Crystal & Space group & Method & Remark & Result \\
\hline
Co3CuSn4 & P3m1 & rVV10 & doubtful: it relaxed to a cell whose proportions differ from the given one's by over 8% & cell volume 162.4 Å³; number of formula units Z 1 \\
monoclinic RbGeCl$_3$ (rubidium germanium chloride) & #11 & DFT (PBEsol) & - & cell volume (Z = 2) 297.6 Å³ \\
Sr2LaGe3O9 & P-3m1 & r2SCAN+rVV10 & - & cell volume (15 atoms) 173.1 Å³ \\
rhombohedral Mn$_3$Co$_3$Ga$_2$ & #166 & DFT (PBE) & doubtful & cell volume (hexagonal axes) 294.8 Å³; number of formula units Z 3 \\
monoclinic TaVO$_5$ & #10 & AM05 & - & cell volume 176.4 Å³; number of formula units Z 2 \\
trigonal Sn$_3$SSe$_3$Te$_2$ & #156 & rVV10 & - & cell volume (9 atoms) 255.4 Å³ \\
In2O3 & C2/m & MACE-MPA-0 (machine-learned potential) & - & cell volume 274.6 Å³; number of atoms in the cell 20 \\
SiSn & F-43m & revPBE+SOC & - & cell volume (8 atoms) 228.7 Å³ \\
tetragonal Ba$_2$Ag$_2$ZnO$_2$S$_2$ & #139 & DFT (r2SCAN) & - & cell volume 341.6 Å³; number of formula units Z 2 \\
monoclinic LiHoO$_2$ & #14 & DFT (r2SCAN) & - & cell volume 202.9 Å³; number of formula units Z 4 \\
wurtzite aluminium phosphide & #186 & PET-MAD-S 1.6+D3(BJ) (machine-learned potential) & - & cell volume 81.26 Å³; number of formula units Z 2 \\
NaLi2AcP2 & P-3m1 & hybrid DFT (HSE06) & - & cell volume 120.6 Å³; number of formula units Z 1; volume per atom 20.10 Å³ \\
LiIn & Fd-3m & vdW-DF3-opt2 & - & cell volume 318.6 Å³; number of formula units Z 8 \\
Pt2CuAl & P4/mmm & MACE-MPA-0 (machine-learned potential) & - & cell volume (Z = 1) 56.36 Å³; volume per atom 14.09 Å³ \\
hexagonal TaN (tantalum mononitride) & #187 & DFT (r2SCAN) & - & cell volume 90.64 Å³; number of formula units Z 4; volume per atom 11.33 Å³ \\
tetragonal SrRh$_2$P$_4$ & #139 & DFT (r2SCAN) & - & cell volume 256.9 Å³; number of atoms in the cell 14; volume per atom 18.35 Å³ \\